Calculated properties

Na$_3$Sc$_2$(BO$_3$)$_3$ (No. 167) by r2SCAN shifted to the HSE06 gap => static index of refraction (electronic only) 1.63, ε$_∞$ 2.66, index of refraction n for 589 nm light 1.65, birefringence in the long-wavelength limit 0.028, refractive-index anisotropy at 589 nm 0.030, Abbe coefficient 46